Calculated properties

Sr5As2Te2 in Cmcm, neutral Te-site vacancy by r2SCAN+rVV10 → net magnetic moment of the vacancy supercell relative to the pristine supercell 0.00 Bohr magnetons